According to LDA, InScAl2N4 [P-42m] has a cell volume V (8 atoms) of 97.57 Å³.